Q: What does DFT (PBE) give for UAs (R-3m)?
A: The volume of the conventional unit cell (hexagonal axes, Z = 3) is 144.4 Å³.